Simulation summary

Q: What does r2SCAN meta-GGA give for tetragonal Bi2ZnBa (I4/mmm, No. 139)?
A: The shear elastic modulus is 21 GPa and the E-modulus is 53 GPa.

Q: What does r2SCAN meta-GGA give for orthorhombic AlGa3Ru4 (Pmmm, No. 47)?
A: The shear elastic modulus is 108 GPa, the E-modulus is 280 GPa, the Poisson's ratio ν is 0.29, the ρ_calc is 9.91 g/cc, the modulus of hydrostatic compression is 226 GPa and the AU is 0.25.

Q: What does r2SCAN meta-GGA give for hexagonal Al2Th (P6/mmm, No. 191)?
A: The shear elastic modulus is 64.1 GPa, the E-modulus is 156 GPa, the Poisson's ratio ν is 0.21, the ρ_calc is 6.75 g/cc, the modulus of hydrostatic compression is 88.9 GPa and the AU is 0.60.
Experiment gives it a density of 6.822 g/cm³ (X-ray density).

Task: estimate the r2SCAN meta-GGA result for hexagonal V3SeCl7 (P63mc, No. 186).
Answer: shear elastic modulus 10 GPa and E-modulus 24 GPa

Q: What does r2SCAN meta-GGA give for trigonal SnGeSi4 (P-3m1, No. 164)?
A: The shear elastic modulus is 55 GPa and the E-modulus is 133 GPa.

Task: estimate the r2SCAN meta-GGA result for trigonal BiScP2O8 (P-3m1, No. 164).
Answer: shear elastic modulus 45.7 GPa, E-modulus 122 GPa, Poisson's ratio ν 0.34, ρ_calc 4.72 g/cc, modulus of hydrostatic compression 124 GPa and AU 2.5

Q: What does r2SCAN meta-GGA give for tetragonal Pb2Pd2RuZr2 (I4/mmm, No. 139)?
A: The shear elastic modulus is 22 GPa and the E-modulus is 59 GPa.

Task: estimate the DFT (PBEsol) result for orthorhombic Hf3ScN (Pmn21, No. 31).
Answer: shear elastic modulus 68 GPa and E-modulus 173 GPa

Q: What does r2SCAN meta-GGA give for Li2Ta3N5 (C2/m)?
A: The shear elastic modulus is 173 GPa, the E-modulus is 423 GPa, the Poisson's ratio ν is 0.22, the ρ_calc is 10.5 g/cc, the modulus of hydrostatic compression is 245 GPa and the AU is 0.17.

Q: What does r2SCAN meta-GGA give for YPd3Au2 (Cmmm)?
A: The shear elastic modulus is 50.3 GPa, the E-modulus is 135 GPa, the Poisson's ratio ν is 0.34, the ρ_calc is 12.8 g/cc, the modulus of hydrostatic compression is 143 GPa and the AU is 0.40.

Q: What does r2SCAN meta-GGA give for La2Ir4InAs3 (P-4m2)?
A: The shear elastic modulus is 50.7 GPa, the E-modulus is 137 GPa, the Poisson's ratio ν is 0.35, the ρ_calc is 11.9 g/cc, the modulus of hydrostatic compression is 154 GPa and the AU is 0.65.

Task: estimate the r2SCAN meta-GGA result for orthorhombic In4RhCa (Pmma, No. 51).
Answer: shear elastic modulus 38 GPa and E-modulus 97 GPa

Task: estimate the r2SCAN meta-GGA result for orthorhombic Sn5Rh3Ho2 (Cmc21, No. 36).
Answer: shear elastic modulus 44.9 GPa, E-modulus 119 GPa, Poisson's ratio ν 0.32, ρ_calc 9.83 g/cc, modulus of hydrostatic compression 111 GPa and AU 0.15

Task: estimate the r2SCAN meta-GGA result for cubic NbTaTi2 (F-43m, No. 216).
Answer: shear elastic modulus 29.0 GPa, E-modulus 81.5 GPa, Poisson's ratio ν 0.40, ρ_calc 8.66 g/cc, modulus of hydrostatic compression 143 GPa and AU 0.06

Q: What does r2SCAN meta-GGA give for tetragonal Mn2SrP2 (I4/mmm, No. 139)?
A: The shear elastic modulus is 29.1 GPa, the E-modulus is 74.4 GPa, the Poisson's ratio ν is 0.28, the ρ_calc is 4.36 g/cc, the modulus of hydrostatic compression is 54.9 GPa and the AU is 1.6.

Task: estimate the r2SCAN meta-GGA result for orthorhombic ZnCuMg2 (Cmcm, No. 63).
Answer: shear elastic modulus 39.8 GPa, E-modulus 99.7 GPa, Poisson's ratio ν 0.25, ρ_calc 4.46 g/cc, modulus of hydrostatic compression 67.5 GPa and AU 0.67